formula & symmetry & method & result \\
\hline
CdGaSbS & R3m & DFT-r2SCAN & conventional cell volume (hexagonal axes) 326.3 Å³; number of formula units Z 3 \\
tantalum hemicarbide (Ta$_{2}$C) & No. 186 & DFT-PBEsol & conventional cell volume 82.02 Å³; number of formula units Z 2 \\
InZr7N8 & Fm-3m & DFT-r2SCAN & conventional cell volume (64 atoms) 777.6 Å³ \\
GaAl$_{3}$AsSb$_{3}$ & No. 160 & DFT-HSE06 & conventional cell volume (hexagonal axes) 662.2 Å³; number of formula units Z 3 \\